Computed values

Q: What does rigid-ion Morse (force field) give for ZrSnO4 (space group I41/a)?
A: The unit-cell volume is 270.6 Å³ and the number of atoms in the cell is 24.